Computed values

AsCsMn$_4$S$_3$ [Cmcm, no. 63], double counting: following, kelvin: 600 / PBEsol+DMFT at 600 K, paramagnetic / calculated paramagnetic-phase band gap from dynamical mean-field theory: 2.2 eV / maximum single-axis long-lived local moment of the paramagnetic phase from DMFT: 4.70 μ_B / largest equal-time local moment along one axis in DMFT: 4.74 μ_B